tetragonal Al$_{3}$Mn$_{2}$V (space group P4mm) by r2SCAN -> ⟨V$_{Bader}$⟩(V) 12.5 Å^3, ⟨V$_{Bader}$⟩(Mn) 16.4 Å^3, ⟨V$_{Bader}$⟩(Al) 13.2 Å^3
zirconium silicate (100)–titanium (0001) interface by r2SCAN+rVV10 -> separation between the metal and substrate slabs 1.59 Å
hexagonal Sc$_{3}$BeC$_{2}$F$_{3}$ (space group P6$_{3}$mc) by r2SCAN -> density 3.57 g/cm3, energy above the convex hull of competing phases 84 meV per atom, cohesive energy of the solid 5.96 eV/atom
tetragonal Al$_{4}$C$_{2}$SeS (space group I$\bar{4}$), hole carriers by r2SCAN + SOC -> Seebeck coefficient (1e+18 cm⁻³ doping, 900 K) 784 uV/K, Seebeck coefficient (1e+19 cm⁻³ doping, 900 K) 586 uV/K, Seebeck coefficient (1e+20 cm⁻³ doping, 900 K) 390 uV/K, Seebeck coefficient (1e+21 cm⁻³ doping, 900 K) 203 uV/K
R-3m B6P(10-11) on I4/mmm Cs2HgO2(001) by r2SCAN+rVV10 with HSE06 band edges -> valence-band edge of the film above that of the substrate -1.43 eV, conduction-band edge of the film above that of the substrate -1.64 eV
tetragonal Ni$_{2}$La$_{3}$As$_{2}$N$_{3}$ (space group I4/mmm), (001) slab, terminated by LaN over N by r2SCAN -> work function φ 1.86 eV
rhombohedral AlCu$_{2}$PtSc$_{4}$ (space group R$\bar{3}$m) by r2SCAN -> elastic constant C$_{11}$ 163 GPa, elastic constant C$_{12}$ 81.7 GPa, elastic constant C$_{13}$ 62.6 GPa, elastic constant C$_{33}$ 178 GPa, elastic constant C$_{44}$ 43.1 GPa, elastic constant C$_{14}$ -13.7 GPa
monoclinic CaGe$_{3}$S$_{4}$ (space group Pm) by r2SCAN+rVV10 -> ⟨V$_{Bader}$⟩(Ca) 13.2 Å^3, ⟨V$_{Bader}$⟩(Ge) 17.5 Å^3, ⟨V$_{Bader}$⟩(S) 24.9 Å^3
Pm-3m TmAu(100) on F-43m BP(110) by r2SCAN+rVV10 -> shortest interatomic distance across the interface 2.43 Å, interface dipole potential -1.69 eV
LaFeTeO6 (space group P-31c) by r2SCAN+U -> Te 5s electron count per atom (filled states) 0.7, occupied Te 5s band center relative to the valence band maximum -9.26 eV, Te 5p electron count per atom (filled states) 1.2, occupied Te 5p band center relative to the valence band maximum -5.31 eV, O 2p electron count per atom (filled states) 5.0, occupied O 2p band center relative to the valence band maximum -2.53 eV
orthorhombic Fe$_{4}$YGe$_{2}$ (space group Pnnm) by r2SCAN -> shear modulus μ 66 GPa, Young's modulus 166 GPa
tetragonal Hf$_{2}$La$_{2}$O$_{5}$S$_{2}$ (space group I4/mmm), T = 600 K by r2SCAN -> median group velocity of heat-carrying phonons along the direction of highest thermal conductivity 2.2 km s⁻¹, median relaxation time τ of the heat carriers in the direction of maximum thermal conductivity 7.8 ps
cubic ordered InSb$_{0.25}$P$_{0.75}$ (space group Pm$\bar{3}$m) by LAK -> density of electronic states g(E) within roughly 0.2 eV on either side of the Fermi level 0.564 states/eV per atom
ordered Hf$_{0.5}$Zr$_{0.5}$O$_{2}$ (space group Pc), Ta$_\text{Hf}$–V$_\text{O}$ center, compositionally ordered alloy by HSE06 (remark: some electrons of Ta_Hf–v_O(-5) may be the host's own; Ta_Hf–v_O(-5) may not be converged) -> total magnetic moment in charge state -5 0 μ_B
Pd$_{3}$Tl–a-Al$_{2}$O$_{3}$ interface by r2SCAN (remark: a learned potential made the glass; this method failed a lab check: effective work function on HfO₂) -> Φ$_{m}$,eff 4.488 eV
2H-gallium arsenide, O$_\text{As}$ by r2SCAN with HSE06 band edges (remark: further charges may be stable) -> zero-phonon energy for hole capture at a centre of charge -1 0.83 eV, Franck–Condon relaxation energy on hole trapping by the -1 charge state 0.18 eV, average phonon energy for hole capture in charge state -1 29 meV, classical nonradiative hole-trapping barrier (defect charge -1 before capture) 0.57 eV, E$_{em}$ (radiative h⁺ capture, initial charge -1) 0.65 eV, PL FWHM (300 K, hole capture, initial charge -1) 0.24 eV
Ba3MgPt2O9 (space group P-3m1) by r2SCAN -> first moment of the normalized barium partial phonon density of states 110 1/cm, first moment of the normalized magnesium partial phonon density of states 273 1/cm, first moment of the normalized platinum partial phonon density of states 191 1/cm, first moment of the normalized oxygen partial phonon density of states 359 1/cm
hexagonal BiPd$_{2}$Te (space group P$\bar{6}$m2) by r2SCAN+rVV10 -> shear modulus μ 28 GPa, Young's modulus 77 GPa
CsDyS2 (space group P63/mmc), at 600 K by r2SCAN+rVV10 -> cutoff frequency for 50% of the phonon heat transport in 100 nm grains 57 1/cm, cutoff frequency for 90% of the phonon heat transport in 100 nm grains 112 1/cm
monoclinic NbBa$_{2}$N$_{3}$ (space group C2/c) by r2SCAN -> electron Fröhlich parameter α$_{e}$ 2.08, binding energy of the electron polaron 89 meV, polaron mass for electrons 1.3 m_0, hole Fröhlich coupling constant 3.01, polaron binding energy E$_{p}$ (holes) 130 meV, hole polaron effective mass 3.3 m_0
tetragonal yttrium disilicide (001) on GdFeO3-type SRO (010) by r2SCAN+rVV10 -> interfacial work of separation 3.24 J m⁻², shortest interatomic distance across the interface 1.73 Å, contact potential across the interface -0.258 eV
monoclinic ZnBi$_{2}$O$_{4}$ (space group C2/m) by r2SCAN+rVV10 -> maximum phonon frequency 586 1/cm, zone-center wavenumber ν$_{LO}$ of the highest longitudinal mode 586 1/cm, average phonon wavenumber 265 1/cm, θ$_{D}$ (from mean phonon frequency) 508 K, largest gap in the vibrational density of states (VDOS) 0 1/cm, E$_{ZPE}$ 49.2 meV per atom
α-quartz silica, C$_\text{Si}$–C$_\text{Si}$ center by HSE06 (remark: the host may rearrange around C_Si–C_Si(-1)) -> association energy (energy released on pairing) for C$_\text{Si}^{×}$ + C$_\text{Si}^{×}$ + e⁻ -> (C$_\text{Si}$–C$_\text{Si}$)′ 1.18 eV
monoclinic PdCuKF$_{6}$ (space group P2) by r2SCAN -> atomic volume 16.1 Å³/atom
SiS2-type beryllium bromide by r2SCAN+D4 -> calculated smallest valence-to-conduction band separation at the same k-point 6.21 eV
BeK$_{2}$Rb$_{2}$As$_{2}$, (11$\bar{2}$0) thin film, roughly 8 angstroms thick, using the ordered phase's crystallographic axes, outermost beryllium atoms replaced by magnesium by HSE06 -> calculated smallest valence-to-conduction band gap at the same k-point 0.791 eV
orthorhombic Ni$_{4}$Nb$_{3}$Ge$_{4}$ (space group Immm) by r2SCAN -> local magnetic moment on Ni 0.19 μ_B
rhombohedral Pb$_{2}$Rh$_{3}$S$_{2}$ (space group R$\bar{3}$m) by r2SCAN+rVV10 -> E$_{form}$ -0.47 eV/atom
rhombohedral AuFr$_{2}$Br (space group R$\bar{3}$m) by r2SCAN+rVV10 -> energy above the hull (EAH) 86 meV per atom, density 6.17 g/cm3, DFT+SOC formation energy -1.025 eV/atom
monoclinic Bi$_{3}$LaSr$_{3}$ (space group Cc) by r2SCAN+rVV10 -> calculated energy gap 0.87 eV
hexagonal PtSn (10$\bar{1}$0) on tetragonal barium trisulfide (100) by r2SCAN+rVV10 -> shortest interatomic distance across the interface 2.48 Å, interface dipole potential 0.476 eV
Al0.75Ga0.25P/AlP on Al0.75Ga0.25P(001) by HSE06 + SOC -> conduction-band edge of the second layer above that of the first layer -0.148 eV, valence-band edge of the first layer above that of the second layer 0.145 eV, calculated bandgap of the first layer 2.242 eV, calculated bandgap of the second layer 2.239 eV